Calculated properties

Within HISS+SOC, Li2TaNbSe6 in R3 is found to have a theoretical band gap of 1.28 eV. Within r²SCAN+rVV10, Cs2Ga6Ge3Te14 in P-3m1 is found to have an electron effective mass of 0.25 m_e. Fm-3m CaO(100) on Fddd RuGa2(001) was studied in r²SCAN+rVV10, where its work of separation equals 0.794 J/m², its shortest distance across equals 2.19 Å and its interface dipole equals -2.31 eV. Within r²SCAN+rVV10, cobalt metaphosphate in C2/c is found to have a surface energy of the lowest termination of the easiest face of 0.81 J/m². Sr8PtSi2O14 in C2 was studied in r2SCAN meta-GGA, where its electrons per atom (filled shells, Pt 5d) equals 7.6, its band centre from the valence band top (filled shells, Pt 5d) equals -3.54 eV, its electrons per atom (filled shells, Si 3p) equals 0.9, its band centre from the valence band top (filled shells, Si 3p) equals -4.84 eV, its electrons per atom (filled shells, O 2p) equals 5.2 and its band centre from the valence band top (filled shells, O 2p) equals -2.94 eV. Within r2SCAN meta-GGA, Y4C7 in P21/c (at 600 K) is found to have a frequency below which heat is carried (50%) of 65 cm-1 and a frequency below which heat is carried (90%) of 155 cm-1. Within r²SCAN+U, TlSr2Cu2AmO7 in Pmm2 is found to have a field gradient Vzz (Tl) of -44.6 ×10²¹ V/m², a field gradient's asymmetry (Tl) of 0.46, a field gradient Vzz (Sr) of -3.82 ×10²¹ V/m², a field gradient's asymmetry (Sr) of 0.05, a quadrupole coupling size (Sr) of 28.2 MHz and a highest NQR line (Sr) of 4.69 MHz. La3NiN3 in P4/mmm was studied in MACE-MPA-0 (machine-learned potential), where its volume equals 17.5 Å³/atom. SrCaMn8As4 in P2/m was studied in HSE12 (remark: doubtful: the result may owe much to the strain of another method's geometry), where its magnetic moment equals 2.37 μB/atom. Co3PaO6 in P-1 was studied in HSE06 hybrid DFT, where its theoretical band gap equals 2.34 eV. Within r2SCAN meta-GGA, Mg3N2 in R-3c (+0.5% uniaxial strain along [0001]) (remark: without LO-TO splitting) is found to have a highest zone-center phonon of 570 cm-1. Within r²SCAN+rVV10, magnesium antimonide in C2/m is found to have an electron mass (along c) of 0.22 m_e, an electron mass (along b) of 0.31 m_e and an electron mass (normal to the bc plane) of 0.35 m_e. Ba3BiFe2O9 in P-3m1 was studied in r²SCAN+U, where its sizes of spin moments (with spin-orbit coupling, Fe) equals 3.77 μB. Within r2SCAN meta-GGA, Sc6Ir5Cu in Immm (remark: metallic, and in good metals electrons carry most of the heat) is found to have a bulk over shear modulus of 2.63, a longitudinal sound speed of 4.77 km/s, a transverse sound speed of 2.40 km/s, a mean sound speed of 2.69 km/s, a Debye temperature of 314 K and a minimum lattice thermal conductivity of 0.82 W/(m K). Within r2SCAN meta-GGA, Pd4Pt in R-3m is found to have a Curie temperature of 389 K, a mean field temperature of 476 K, a Curie Weiss temperature of 473 K and a magnon bandwidth of 836 meV. KPaO2S in P4mm was studied in r2SCAN meta-GGA, where its electron effective mass equals 11.00 m_e. Within r²SCAN+rVV10, a (10-1) slab of Rb3SmP2S8 in P21 (Rb-terminated, with S beneath) is found to have a surface energy of 0.22 J/m2. Within HISS, HfTiIn in P4/nmm is found to have a density of states within about 0.2 eV of the Fermi level of 0.627 states/eV per atom. ordered ZnS0.75Se0.25 in P-4m2 was studied in r²SCAN+D3(BJ), where its lowest optical phonon at the zone centre (negative if imaginary) equals 67.67 cm⁻¹, its mean electronic relative permittivity equals 5.668, its long-wavelength refractive index (mean over directions) equals 2.381 and its birefringence (extraordinary less ordinary index) equals -0.004. ZnN2O6 in Pa-3 was studied in DFT-LDA, where its theoretical band gap equals 3.32 eV. Tl2UZrO6 in Fm-3m was studied in r2SCAN meta-GGA, where its energy above hull equals 51 meV/atom, its cohesive energy equals 5.90 eV/atom, its density equals 9.18 g/cm³ and its formation energy with spin-orbit coupling equals -2.653 eV/atom. Within r²SCAN+U, CuCoGaO4 in Imma is found to have an electrons per atom (filled shells, Ga 4p) of 0.7, a band centre from the valence band top (filled shells, Ga 4p) of -4.64 eV, an electrons per atom (filled shells, O 2p) of 5.0 and a band centre from the valence band top (filled shells, O 2p) of -3.52 eV. Within r2SCAN meta-GGA, tantalum dioxide in I41/a is found to have an electron effective mass of 2.10 m_e. Within r2SCAN meta-GGA, Sr2NiPtN in P4/mmm is found to have a reflectance (450 nm) of 50 %, a reflectance (550 nm) of 49 %, a reflectance (633 nm) of 46 % and a reflectance (650 nm) of 46 %. LaFe4Si2 in I4/mcm was studied in r2SCAN meta-GGA, where its largest atomic moment equals 2.47 μB, its magnetisation equals 1.05 T, its size of the spin polarisation at Fermi level equals 17 % and its lead of parallel spins over the best other order equals 12 meV per magnetic atom. KTlBa2I6 in R3 was studied in r²SCAN+rVV10, where its energy above hull equals 80 meV/atom, its cohesive energy equals 3.31 eV/atom, its density equals 4.20 g/cm³ and its formation energy with spin-orbit coupling equals -1.630 eV/atom. Ca2MgI6 in P-31m was studied in r²SCAN with spin–orbit coupling, where its valence spin splitting equals 0.00 meV, its valence spin splitting coefficient α equals 0.00 eV Å, its conduction spin splitting equals 0.00 meV and its conduction spin splitting coefficient α equals 0.00 eV Å. Within r2SCAN meta-GGA, YCo3B2 in P6/mmm is found to have an interband ε2 (3 eV) of 12 and an interband ε2 (5 eV) of 10. Within r²SCAN+rVV10, Li(NH3)I in Cmc21 is found to have a bulk over shear modulus of 2.36, a longitudinal sound speed of 2.86 km/s, a transverse sound speed of 1.49 km/s, a mean sound speed of 1.66 km/s, a Debye temperature of 198 K and a minimum lattice thermal conductivity of 0.52 W/(m K). Within r2SCAN meta-GGA, La3Ag2Al9 in Immm is found to have an elastic constant (C44) of 52.4 GPa, an elastic constant (C55) of 60.0 GPa and an elastic constant (C66) of 55.0 GPa. Within r2SCAN meta-GGA, Zr2Ru3In in P4/mmm is found to have a unscreened plasma energy of free electrons of 4.66 eV, a least unscreened plasma energy over polarisations of 4.54 eV, a lowest plasmon of 12.49 eV, a sunlight absorbed by an opaque piece of 48 %, a daylight through a 10 nm film of 20 % and a width of hyperbolic range of 0.00 eV. La4Pd5Au2 in P2/m was studied in r2SCAN meta-GGA, where its mean Bader charge (La) equals 1.56 e, its mean Bader charge (Pd) equals -0.85 e and its mean Bader charge (Au) equals -1.00 e.